Task: estimate the r²SCAN+rVV10 result for PTe5Y5 [C2/m, #12].
Answer: field gradient Vzz (P) 2.56 ×10²¹ V/m² and field gradient's asymmetry (P) 0.21

Task: estimate the r2SCAN meta-GGA result for the (2-1-12) AsCoNiO6 surface [P-31c, #163] (half a layer of NiO2 termination above 2 O).
Answer: outer atoms move out from slab middle (O) -0.03 Å and outer atoms move out from slab middle (Ni) -0.16 Å

Task: estimate the r2SCAN meta-GGA result for PdTiZn [P-3m1, #164].
Answer: width of hyperbolic range 0.00 eV and mean interband ε2 from 800 to 2500 nm 54

Task: estimate the r²SCAN+rVV10 with HSE06 band edges result for the Ti2CCl2/WSi2N4 monolayer junction (remark: this method failed a lab check: a barrier's change between two contacts, against spectra).
Answer: electron barrier 1.997 eV and hole barrier 0.698 eV

Task: estimate the r2SCAN meta-GGA result for Au4Ba2Ga3Pd [P-4m2, #115].
Answer: mean Bader charge (Ba) 1.33 e, mean Bader charge (Pd) -0.34 e, mean Bader charge (Au) -0.85 e and mean Bader charge (Ga) 0.36 e

Task: estimate the GGA-PBEsol result for silver plumbite [C2/c, #15].
Answer: static dielectric constant 13.5

Q: What does GGA-PBEsol give for Be2Cd3S3Se2 [R3m, #160]?
A: The elastic constant C13 is 46.34 GPa, the elastic constant C33 is 146.1 GPa, the elastic constant C44 is 16.13 GPa, the Poisson's ratio (Hill average) is 0.358, the longitudinal speed of sound in a polycrystal is 4.323 km/s and the transverse speed of sound in a polycrystal is 2.034 km/s.

Task: estimate the r2SCAN meta-GGA result for Sr2ScTaO6 [C2/m].
Answer: static dielectric constant 34.3

Q: What does r²SCAN with HSE06 band edges give for a Sb dopant on a Ge site (Sb(Ge)) in B2CaGeO6 [R-3, #148]?
A: The transition level above valence band (+1/-1) is 4.45 eV and the transition level below conduction band (+1/-1) is 2.25 eV.

Task: estimate the r²SCAN + spin-orbit coupling result for orthorhombic triiron boride [Pnma, #62].
Answer: spin magnetisation 2.10 T
Measurements on Fe3B (phase not stated) find a saturation magnetisation of 1.6 T (298 K).

Task: estimate the r²SCAN + spin-orbit coupling result for hole-type charge carriers in InN4TaZn2 [Pmn21, #31].
Answer: highest power factor over relaxation time (300 K) 8.5 ×10¹⁰ W/(m K² s), highest power factor over relaxation time (600 K) 17 ×10¹⁰ W/(m K² s) and highest power factor over relaxation time (900 K) 23 ×10¹⁰ W/(m K² s)

Q: What does r2SCAN meta-GGA give for CoPdScZn [F-43m, #216]?
A: The mean Bader basin volume (Sc) is 9.9 Å³, the mean Bader basin volume (Co) is 15.4 Å³, the mean Bader basin volume (Pd) is 20.0 Å³ and the mean Bader basin volume (Zn) is 13.6 Å³.

Q: What does r2SCAN meta-GGA give for BaH6KRh [F-43m, #216]?
A: The gap slope with pressure is 16.0 meV/GPa, the theoretical gap slope with log volume is -0.52 eV, the theoretical least direct gap slope with log volume is -0.83 eV and the hydrostatic bulk modulus is 32.5 GPa.

Q: What does r²SCAN+rVV10 give for AlF4Ga [C2/m, #12]?
A: The quadrupole coupling size (Al) is 5.83 MHz and the highest NQR line (Al) is 1.72 MHz.

Q: What does r²SCAN with HSE06 band edges give for a Mg dopant on a Cu site (Mg(Cu)) in Cu2La2O2STe [P4mm, #99] (remark: further charges may be stable)?
A: The zero phonon line (hole capture at charge -1) is 1.86 eV, the relaxation energy (hole capture at charge -1) is 0.72 eV, the mean phonon energy (hole capture at charge -1) is 22 meV, the lower bound on the Huang Rhys factor (hole capture at charge -1) is 32.4, the classical barrier to nonradiative capture (hole capture at charge -1) is 0.45 eV and the emission peak if radiative (hole capture at charge -1) is 1.14 eV.

Q: What does r²SCAN with HSE06 band edges give for TaGe2 on top of Ge(110)?
A: The electron barrier is 0.55 eV and the hole barrier is 0.10 eV.